Computed values

formula & symmetry & case & method & result \\
\hline
triclinic K₄SnSb₂F₁₄ & P1̄, no. 2 & 119Sn nuclear gamma resonance (NGR) spectrum & r²SCAN & Sn Mössbauer isomer shift with respect to CaSnO₃ or SnO₂ -0.25 mm/s; QS(Sn) 0.12 mm/s; Sn-site Vzz -1.39 ×10²¹ V/m²; EFG asymmetry parameter η at the Sn site 0.53 \\
La2YSn2 & P4/mbm & 119Sn Mössbauer spectrum & r²SCAN & Sn Mössbauer isomer shift with respect to CaSnO₃ or SnO₂ 1.85 mm/s; QS(Sn) -1.32 mm/s; Sn-site Vzz 15.9 ×10²¹ V/m²; EFG asymmetry parameter η at the Sn site 0.05 \\
orthorhombic AuSn & Cmcm, no. 63 & 119Sn nuclear gamma resonance (NGR) spectrum & r²SCAN & Sn Mössbauer isomer shift with respect to CaSnO₃ or SnO₂ 2.59 mm/s; QS(Sn) -0.30 mm/s; Sn-site Vzz 3.51 ×10²¹ V/m²; EFG asymmetry parameter η at the Sn site 0.49 \\
Ti6IrSn2 & P-62m & 119Sn Mössbauer spectrum & r²SCAN & Sn Mössbauer isomer shift with respect to CaSnO₃ or SnO₂ 1.72 mm/s; QS(Sn) -1.54 mm/s; Sn-site Vzz 18.6 ×10²¹ V/m²; EFG asymmetry parameter η at the Sn site 0.03 \\
Be2SnGeP4 & I-4 & 119Sn Mössbauer spectrum & r²SCAN & Sn Mössbauer isomer shift with respect to CaSnO₃ or SnO₂ 1.62 mm/s; QS(Sn) 0.01 mm/s; Sn-site Vzz -0.147 ×10²¹ V/m²; EFG asymmetry parameter η at the Sn site 0.00 \\
cubic Mg₃Ni₂Sn & Fd3̄m, no. 227 & 119Sn nuclear gamma resonance (NGR) spectrum & r²SCAN & Sn Mössbauer isomer shift with respect to CaSnO₃ or SnO₂ 1.59 mm/s; QS(Sn) 1.18 mm/s; Sn-site Vzz -14.3 ×10²¹ V/m²; EFG asymmetry parameter η at the Sn site 0.00 \\
cubic Ba₃Rh₄Sn₄ & I4̄3m, no. 217 & 119Sn nuclear gamma resonance (NGR) spectrum & r²SCAN & Sn Mössbauer isomer shift with respect to CaSnO₃ or SnO₂ 1.92 mm/s; QS(Sn) 1.14 mm/s; Sn-site Vzz -13.8 ×10²¹ V/m²; EFG asymmetry parameter η at the Sn site 0.00 \\
tetragonal strontium orthostannate & P4₂/ncm, no. 138 & 119Sn nuclear gamma resonance (NGR) spectrum & r²SCAN & Sn Mössbauer isomer shift with respect to CaSnO₃ or SnO₂ 0.11 mm/s; QS(Sn) 0.65 mm/s; Sn-site Vzz -7.74 ×10²¹ V/m²; EFG asymmetry parameter η at the Sn site 0.21 \\
tetragonal HgSn₂Bi₂ & P4/mbm, no. 127 & 119Sn nuclear gamma resonance (NGR) spectrum & r2SCAN+rVV10 & Sn Mössbauer isomer shift with respect to CaSnO₃ or SnO₂ 2.85 mm/s; QS(Sn) -0.27 mm/s; Sn-site Vzz 3.20 ×10²¹ V/m²; EFG asymmetry parameter η at the Sn site 0.03 \\
Ca2MgSn & Fm-3m & 119Sn Mössbauer spectrum & r²SCAN & Sn Mössbauer isomer shift with respect to CaSnO₃ or SnO₂ 1.94 mm/s; QS(Sn) 0.00 mm/s \\
monoclinic Cs₂CeSnSe₄ & P2/m, no. 10 & 119Sn nuclear gamma resonance (NGR) spectrum & r2SCAN+rVV10 & Sn Mössbauer isomer shift with respect to CaSnO₃ or SnO₂ 3.68 mm/s; QS(Sn) -0.15 mm/s; Sn-site Vzz 1.82 ×10²¹ V/m²; EFG asymmetry parameter η at the Sn site 0.22 \\
rhombohedral Mg₃Sn₂ & R3̄c, no. 167 & 119Sn nuclear gamma resonance (NGR) spectrum & r²SCAN & Sn Mössbauer isomer shift with respect to CaSnO₃ or SnO₂ 1.92 mm/s; QS(Sn) -1.64 mm/s; Sn-site Vzz 19.8 ×10²¹ V/m²; EFG asymmetry parameter η at the Sn site 0.00 \\